{"formula": "Hg3AsS4Cl", "sg": "P63mc, no. 186", "xc": "r2SCAN+rVV10", "net magnetic moment [μB/formula unit]": 0.00}
{"formula": "Mg10O10S", "sg": "P2, no. 3", "xc": "r2SCAN+rVV10", "net magnetic moment [μB/formula unit]": 0.00}
{"formula": "SrFeRhAs2", "sg": "I-4m2, no. 119", "xc": "DFT (r2SCAN)", "net magnetic moment [μB/formula unit]": 0.00}
{"formula": "Sr3Ca3CuNi4O15", "sg": "C2", "xc": "DFT (r2SCAN)", "net magnetic moment [μB/formula unit]": 0.00}
{"formula": "CaYTi2O6", "sg": "Pc, no. 7", "xc": "r2SCAN+U", "net magnetic moment [μB/formula unit]": 1.0}
{"formula": "Ca2AlRuO6", "sg": "C2/m, no. 12", "xc": "DFT (r2SCAN)", "net magnetic moment [μB/formula unit]": 0.00}
{"formula": "CsNbWO6", "sg": "Ima2, no. 46", "xc": "DFT (r2SCAN)", "net magnetic moment [μB/formula unit]": 0.00}
{"formula": "As2TeS2", "sg": "Cm, no. 8", "xc": "optB86b-vdW", "net magnetic moment [μB/formula unit]": 0.00}
{"formula": "L10 MnGa", "sg": "P4/mmm", "xc": "DFT-PBE", "remark": "other calculations of this phase find no net moment", "net magnetic moment [μB/formula unit]": 2.63}
{"formula": "LiScO2", "sg": "I41/amd, no. 141", "xc": "hybrid DFT (HSE06)", "net magnetic moment [μB/formula unit]": 0.00}
{"formula": "LiPtAu2O4", "sg": "P2/m, no. 10", "xc": "DFT (r2SCAN)", "remark": "the magnetic order is undecided", "net magnetic moment [μB/formula unit]": 0.7}
{"formula": "CuCd2AlTe4", "sg": "I-42m, no. 121", "xc": "DFT (r2SCAN)", "net magnetic moment [μB/formula unit]": 0.00}
{"formula": "Co5CuAl4", "sg": "P4/mmm, no. 123", "xc": "DFT (LDA)", "remark": "another spin order may be lower", "net magnetic moment [μB/formula unit]": 0.75}
{"formula": "EuMnO2", "sg": "R-3m, no. 166", "xc": "DFT-PBE", "remark": "not the ground state", "net magnetic moment [μB/formula unit]": 11.48}
{"formula": "TaCoSi", "sg": "Pnma, no. 62", "xc": "DFT (r2SCAN)", "net magnetic moment [μB/formula unit]": 0.00}
{"formula": "Li2ZnSiTe2Se2", "sg": "Pc, no. 7", "xc": "r2SCAN+rVV10", "net magnetic moment [μB/formula unit]": 0.00}
{"formula": "YNiGa2", "sg": "Cmcm, no. 63", "xc": "DFT-PBE", "net magnetic moment [μB/formula unit]": 0.00}
{"formula": "PtZn2Al4", "sg": "Cmcm, no. 63", "xc": "DFT (r2SCAN)", "net magnetic moment [μB/formula unit]": 0.00}
{"formula": "AgAuF8", "sg": "R-3, no. 148", "xc": "DFT-PBE", "net magnetic moment [μB/formula unit]": 0.00}
{"formula": "Tl2MgCrF6", "sg": "I4/mmm, no. 139", "xc": "r2SCAN+U", "net magnetic moment [μB/formula unit]": 4.0}
{"formula": "Sc2Ni6B", "sg": "Fm-3m, no. 225", "xc": "DFT (r2SCAN)", "remark": "the magnetic order is undecided", "net magnetic moment [μB/formula unit]": 0.85}
{"formula": "MnScN2", "sg": "P-3m1, no. 164", "xc": "DFT (r2SCAN)", "net magnetic moment [μB/formula unit]": 0.00}
{"formula": "Mg2CdSe3", "sg": "I-4m2, no. 119", "xc": "r2SCAN+rVV10", "net magnetic moment [μB/formula unit]": 0.00}
{"formula": "Nb4CrGe3", "sg": "I4/mcm, no. 140", "xc": "DFT-PBE", "net magnetic moment [μB/formula unit]": 0.00}
{"formula": "HfPdSb", "sg": "Pnma, no. 62", "xc": "DFT (r2SCAN)", "net magnetic moment [μB/formula unit]": 0.00}
{"formula": "Pb4Sn2TaSbO13", "sg": "P21, no. 4", "xc": "DFT (r2SCAN)", "net magnetic moment [μB/formula unit]": 0.00}
{"formula": "Ti2CrN", "sg": "P-3m1, no. 164", "xc": "hybrid DFT (HSE06)", "net magnetic moment [μB/formula unit]": 0.00}
{"formula": "Sb4AsTe4", "sg": "P-3m1, no. 164", "xc": "vdW-DF-cx", "net magnetic moment [μB/formula unit]": 0.00}
{"formula": "Fe2Ga", "sg": "I4/mcm, no. 140", "xc": "hybrid DFT (HSE06)", "net magnetic moment [μB/formula unit]": 5.73}
{"formula": "AgCuZn2Au2Si2Te8", "sg": "P1, no. 1", "xc": "DFT (r2SCAN)", "net magnetic moment [μB/formula unit]": 0.00}
{"formula": "BaFeSn2O6", "sg": "P4/mmm, no. 123", "xc": "DFT-PBE", "remark": "another spin order may be lower", "net magnetic moment [μB/formula unit]": 4.0}
{"formula": "NaTi2Cl6", "sg": "C2/m, no. 12", "xc": "r2SCAN+U+rVV10", "remark": "the magnetic order is undecided", "net magnetic moment [μB/formula unit]": 3.00}